compound	symmetry	functional	remark	magnetic moment per formula unit [μB]
Na₅Cr₂Ni₄O₁₂	P1̄, no. 2	r2SCAN	another spin order may be lower	8.99
Th₂Se₅	Pbcn, no. 60	r2SCAN	-	0.00
AcSiSe3	P21/c	r2SCAN+rVV10	-	0.00
CaAu₃BiF₂	P4mm, no. 99	r2SCAN	-	0.00
LaCuGa₃	I4mm, no. 107	r2SCAN	-	0.00
NbRuSi	Ima2, no. 46	r2SCAN	-	0.00
Y₂Ir₃Si	R3̄m, no. 166	r2SCAN	-	0.00
RbK5O3	R-3m	r2SCAN	-	0.00
VTa₅Pt₂	P4̄m2, no. 115	r2SCAN	-	0.96
KPt₂S₃	R3̄m, no. 166	r2SCAN+rVV10	-	0.00
TiNi₆Cd	P4/mmm, no. 123	PBEsol	another spin order may be lower	1.08
RbPd₄Si₄	I4/m, no. 87	r2SCAN	-	0.00
KTiPCl	R3m	PBE	another spin order may be lower	1.00
UPd₅Al₂	I4/mmm, no. 139	HISS	-	2.06
hexagonal NiSe	P6₃/mmc, no. 194	r2SCAN+rVV10	-	0.00
Cs₅F₄	P3̄m1, no. 164	r2SCAN	-	0.00
VCrB₄	P6/mmm, no. 191	r2SCAN	-	0.00
Ta₂Ni₃S₈	Pbam, no. 55	r2SCAN+rVV10	-	0.00
claudetite (As2O3)	P21/c	r2SCAN+rVV10	-	0.00
MnPtNi₆	P4/mmm, no. 123	WC	another spin order may be lower	7.37
ScPtZn	Cmcm, no. 63	r2SCAN+rVV10	-	0.00
LiBaBO3	P213	r2SCAN	-	0.00
CrAuSe₄	P2/m, no. 10	r2SCAN+rVV10	-	0.00
Li₂CuSiO₄	I4̄2m, no. 121	PBE	-	0.00